## Cd2Zn2Se2TeS (space group P3m1, no. 156)
Stillinger-Weber (force field) results
unit-cell volume: 206.4 Å³
number of formula units Z: 1